formula, space group, system, measured, theory, remark, result
monoclinic KLiCo2Cl6, "C2/c, #15", -, -, r²SCAN+U+rVV10, -, formation energy per atom -1.4 eV/atom
trigonal MgSbAsO6, "P-31c, #163", -, -, r2SCAN meta-GGA, -, "ωLO,max 755 1/cm"
orthorhombic ordered Mg0.5Zn0.5S, "Pna21, #33", "I on the S site (site 2 of 2), 1 of 16 replaced", -, WC, doubtful: it includes the strain energy of another functional's geometry, ΔE_sub 2.6 eV
CsC8, P6222, -, "C44 = 3.07 GPa (stage-1, 295 K, from TA phonon dispersion slope, inelastic neutron scattering)", r2SCAN meta-GGA, -, elastic modulus c11 594 GPa; elastic modulus c12 84.7 GPa; elastic modulus c13 1.3 GPa; elastic modulus c33 58.0 GPa; elastic modulus c44 4.5 GPa